Simulation summary

SevenNet-l3i5 (machine-learned potential) gives TaNbCSi (R3m) a unit cell volume (hexagonal axes) of 169.0 Å³ and a number of atoms in the cell of 12.